| formula | symmetry | system | theory | remark | result |
|---|---|---|---|---|---|
| TmNiGe2 | Cmcm | - | r2SCAN meta-GGA | metallic, and in good metals electrons carry most of the heat | κ_el at 300 K from the Wiedemann–Franz relation 27 W m⁻¹ K⁻¹; B/G 2.91; v_l 4.27 km/s; transverse wave speed c_T 2.08 km/s; average elastic wave velocity v_m 2.33 km/s; Debye temperature T_D 270 K; amorphous limit of the lattice thermal conductivity 0.71 W m⁻¹ K⁻¹ |
| ZrMo2O8 | C2/c | -0.8% uniaxial strain along [010] | DFT (PBEsol) | - | lowest optical phonon frequency at Γ (imaginary shown as negative) 61.90 cm-1; mean electronic dielectric constant ε_∞ 4.991; direction-averaged n(0) 2.234 |
| YMg₂Cr₃S₈ | R3̄m | - | r2SCAN meta-GGA | - | mass per unit volume 3.23 g/cc; signed distance to the hull of all other phases (positive above) 53 meV atom⁻¹; atomisation energy per atom 4.41 eV/atom |
| Li₂SrSnTe₄(100) surface | I4̄2m | - | r2SCAN+rVV10 | - | γ_surf 0.4 J/m2 |